First-principles data

formula  space group  functional  result
KSrMgIn  F-43m  PET-OMat-S (machine-learned potential)  conventional cell volume (16 atoms) 578.9 Å³; volume per atom 36.18 Å³
SrZn2  P63/mmc  DFT (PBEsol)  conventional cell volume 256.3 Å³; number of formula units Z 4
YNiAl2  Cmcm  DFT (PBEsol)  conventional cell volume (16 atoms) 277.6 Å³
BaAg6Al4  P-6m2  r2SCAN meta-GGA  conventional cell volume (Z = 1) 216.8 Å³; volume per atom 19.71 Å³
MoO2I2  C2/c  rVV10  conventional cell volume 502.8 Å³; number of formula units Z 4
LiCrN2  I-42d  SCAN  conventional cell volume 174.1 Å³; number of atoms in the cell 16
tetragonal BaWO4  -  PET-MAD-S 1.6 (machine-learned potential)  conventional cell volume 403.6 Å³; number of formula units Z 4
Cd3Zn2Se5  I-4m2  r2SCAN meta-GGA  conventional cell volume (20 atoms) 526.0 Å³
α-Zr  P63/mmc  r2SCAN meta-GGA  conventional cell volume (2 atoms) 47.01 Å³; volume per atom 23.50 Å³
Tl2PaW3O12  R-3m  r2SCAN meta-GGA  conventional cell volume (hexagonal axes, 54 atoms) 886.7 Å³
semi-Heusler MnCuSb  -  DFT (PBE)  conventional cell volume (12 atoms) 226.0 Å³; volume per atom 18.83 Å³
CsNbB2O6  Pmn21  r²SCAN0  conventional cell volume 291.0 Å³; number of atoms in the cell 20
Sr2CuO3  Immm  r²SCAN+rVV10  conventional cell volume 171.6 Å³; number of formula units Z 2
beta-AgI  P63mc  MACE-MPA-0+D3(BJ) (machine-learned potential)  conventional cell volume 137.8 Å³; number of atoms in the cell 4; volume per atom 34.46 Å³
hexagonal CoS  -  DFT-LDA  conventional cell volume 46.58 Å³; number of atoms in the cell 4; volume per atom 11.65 Å³
LiCaC2N  P1  r2SCAN meta-GGA  conventional cell volume (Z = 1) 65.25 Å³
Ba2CaRuSb3  Cmce  r2SCAN meta-GGA  conventional cell volume 1988 Å³; number of atoms in the cell 56; volume per atom 35.50 Å³
C3H5N3O8  Cmc21  DFT-LDA  conventional cell volume (76 atoms) 696.6 Å³
Sr2FeCrO8  P-1  r2SCAN meta-GGA  conventional cell volume 341.5 Å³; number of formula units Z 2
PbLu15W7TcO48  P1  HSEsol  conventional cell volume (72 atoms) 849.6 Å³
Cs3Bi2Cu3S6  P2/c  r2SCAN meta-GGA  conventional cell volume 810.9 Å³; number of formula units Z 2
PtPdCuGa  P4mm  optB86b-vdW  conventional cell volume 55.96 Å³; number of atoms in the cell 4
NdSmO2Se  P3m1  r2SCAN meta-GGA  conventional cell volume (Z = 1) 95.45 Å³
La3CuSnSe7  P63  r2SCAN meta-GGA  conventional cell volume (24 atoms) 639.5 Å³; volume per atom 26.64 Å³
TlAgMnSnCl6  R3  r2SCAN meta-GGA  conventional cell volume (hexagonal axes, Z = 3) 801.8 Å³; volume per atom 26.73 Å³
Cu8InGa7O16  C2/m  r²SCANh  conventional cell volume 713.0 Å³; number of formula units Z 2
MgAl2TeO6  C2/c  r2SCAN meta-GGA  conventional cell volume (40 atoms) 460.8 Å³; volume per atom 11.52 Å³
S  Cmcm  rev-vdW-DF2  conventional cell volume (8 atoms) 188.4 Å³
Sb2SeTe2  R3m  r²SCAN+rVV10  conventional cell volume (hexagonal axes) 927.8 Å³; number of formula units Z 6
CsCrV2O7  P2/c  r²SCAN+U  conventional cell volume 293.3 Å³; number of atoms in the cell 22
CrSCl  P3m1  rev-vdW-DF2  conventional cell volume 57.93 Å³; number of atoms in the cell 3; volume per atom 19.31 Å³
rock-salt CaSe  Fm-3m  r2SCAN meta-GGA  conventional cell volume (8 atoms) 209.0 Å³